Crystal; Symmetry; Case; Theory; Remark; Result
BaTaNbO6; No. 8; -0.75% [001] uniaxial strain; GGA-PBEsol; -; static dielectric constant 15.7
K2CuVS4; No. 70; -; r2SCAN+rVV10; -; "field gradient Vzz (K) 0.51 ×10²¹ V/m²; field gradient's asymmetry (K) 0.46; quadrupole coupling size (K) 0.746 MHz; highest NQR line (K) 0.386 MHz; field gradient Vzz (Cu) -1.63 ×10²¹ V/m²; field gradient's asymmetry (Cu) 0.48"
Ni6IrCo; No. 123; -; WC; -; net magnetic moment 0.80 μB/atom
BaSrPd2In4; Amm2; -; r²SCAN; metallic, and in good metals electrons carry most of the heat; "electronic thermal conductivity by Wiedemann Franz at 300 K 27 W/(m K); bulk over shear modulus 2.01; longitudinal sound speed 3.28 km/s; transverse sound speed 1.79 km/s; mean sound speed 2.00 km/s; Debye temperature 201 K; minimum lattice thermal conductivity 0.44 W/(m K)"
CsSnFBr2; No. 11; at a pressure of 6 GPa; PBEsol+D3(BJ); -; lowest optical phonon at the zone centre (negative if imaginary) 48.48 cm⁻¹
beta-diboron trioxide; No. 36; evaluated at temperature T = 600 K; r²SCAN; -; "cubic forces at classical thermal displacements percent of harmonic 14; four phonon percent of heat carrying phonons scattering 5; tunnelling percent of conductivity 2"
Rb2TlCu2F7; No. 139; -; HSE; -; computed least direct gap 3.67 eV
ZnCrO4; Cmcm; -; r²SCAN; -; "vibrational free energy (50 K) 75 meV/atom; vibrational free energy (100 K) 73 meV/atom; vibrational free energy (200 K) 64 meV/atom; vibrational free energy (298 K) 48 meV/atom; vibrational free energy (600 K) -37 meV/atom; vibrational free energy (1000 K) -204 meV/atom"
Cu3SbSe3; No. 62; fluorine substitutional on selenium (F_Se), 8d: 0.16, 0.06, 0.84; HSE; -; "transition level above valence band (+1/-1) 0.81 eV; transition level below conduction band (+1/-1) 0.51 eV"
Ag2P2O7; No. 12; -; r²SCAN; -; "energy above hull 9 meV/atom; cohesive energy 4.51 eV/atom; density 4.65 g/cm³"
In2O3; Pbcn; In vacancy; r2SCAN with HSE06 band edges; further charges may be stable; "transition level above valence band (-1/-3) 2.01 eV; transition level below conduction band (-1/-3) 0.46 eV"
CrTiTaO6; No. 102; (100) face, terminated by 3 O over CrTiTa, from the bulk band edges; r2SCAN+U; -; surface ionization energy 7.55 eV